First-principles data

Ba₂Mg₂MnF₁₀ in C2/m was studied in r2SCAN+U shifted to the HSE06 gap, where its energy at which direct absorption first reaches 1 per micrometre equals 7.60 eV, its theoretical absorption onset relative to the band gap equals 1.83 eV, its energy at which direct absorption first reaches 10 per micrometre equals 9.46 eV, its α_dir(589 nm) equals 0.00 per μm and its ideal solar conversion efficiency of a 0.5 micron thick PV cell without phonon-assisted absorption equals 0.0 %.
Within r2SCAN+rVV10 shifted to the HSE06 gap, C₁₃H₁₄N₂O₂ in P1̄ is found to have an energy at which direct absorption first reaches 1 per micrometre of 4.42 eV, a theoretical absorption onset relative to the band gap of 0.02 eV, an energy at which direct absorption first reaches 10 per micrometre of 4.62 eV, an α_dir(589 nm) of 0.00 per μm and an ideal solar conversion efficiency of a 0.5 micron thick PV cell without phonon-assisted absorption of 0.0 %.